Computed values

1T-Se2Sn(01-13) (P-3m1), terminated by Se over Sn, from the bulk band edges
functional: r2SCAN+rVV10
conduction band minimum below the vacuum level: 5.27 eV
experiment: Se2Sn (P-3m1): surface electron affinity 5.18 eV (n-type)

MgNaO2Rb(001) (C2/c), 4.6 Å slab
functional: HLE16
conduction band minimum below the vacuum level: 1.40 eV

GeO, Al substituting for Ge in a sheet, 6.25% Al
functional: PBEsol
remark: doubtful
conduction band minimum below the vacuum level: 3.31 eV

AgCsS3Te(001) (P21/c), 12.2 Å slab
functional: HSE06
conduction band minimum below the vacuum level: 4.26 eV